Computed values

monoclinic Na2SnZrS4 [P2/m, #10]; DFT-HSE06; volume of the unit cell (8 atoms) 176.5 Å³
Li2ScSbS4 [C2/m]; MACE-MPA-0 (machine-learned potential); unit cell volume (16 atoms) 310.5 Å³
Hf2NbCN2 [P-3m1]; DFT-r2SCAN; volume of the conventional unit cell (6 atoms) 69.22 Å³
cubic Ge3N4 [I-43d, #220]; DFT-PBEsol; unit cell volume (28 atoms) 315.5 Å³
orthorhombic ordered Mg0.5Zn0.5S [Pnma, #62]; DFT-r2SCAN; conventional cell volume 319.5 Å³; number of atoms in the cell 16
hexagonal Ba2PtZn [P63/mmc, #194]; vdW-DF-cx; volume of the conventional unit cell (Z = 2) 281.7 Å³
monoclinic AlI [C2/m, #12]; rev-vdW-DF2; unit cell volume (32 atoms) 1004 Å³
hexagonal GaTaGe2 [P63mc, #186]; DFT-PBE; unit cell volume 158.0 Å³; number of atoms in the cell 8
monoclinic PbBiO2I [C2/m, #12]; DFT-HSE06; unit cell volume 456.6 Å³; number of atoms in the cell 20
RbKH2In2B2P4O18 [P1]; DFT-PBE; unit cell volume 384.3 Å³; number of formula units Z 1; volume per atom 12.81 Å³
monoclinic ThZr2O6 [C2/m, #12]; SG4; unit cell volume 260.2 Å³; number of atoms in the cell 18
hexagonal Sc11Hg4B20 [P-6m2, #187]; DFT-r2SCAN; unit cell volume (Z = 1) 419.0 Å³
triclinic Sc13Hf15N29 [P1, #1]; r2SCAN+rVV10; conventional cell volume 656.6 Å³; number of atoms in the cell 57
trigonal Cs3TlMo2O8 [P-3m1, #164]; DFT-r2SCAN; volume of the conventional unit cell 312.3 Å³; number of formula units Z 1
tetragonal SrGa2Sn2 [I4/mmm, #139]; DFT-r2SCAN; volume of the unit cell 267.0 Å³; number of formula units Z 2; volume per atom 26.70 Å³
monoclinic AuAsTe4 [C2/m, #12]; DFT-PBEsol; volume of the conventional unit cell (12 atoms) 312.8 Å³